Crystal & Symmetry & System & Theory & Plasma energy of the free electrons [eV] \\
\hline
Y$_{6}$TaO$_{12}$ & R-3 & - & r2SCAN+rVV10, from the optical spectrum & 0.72 \\
cubic antiperovskite La$_{3}$AlN & - & - & r2SCAN, from the optical spectrum & 3.36 \\
Pd$_{3}$Ge$_{4}$ & R-3m & wavelength: 633, thickness: 10 & PBEsol, from the optical spectrum & 6.32 \\
Mg6GeAsN2 & Fm-3m & - & r2SCAN, from the optical spectrum & 2.70 \\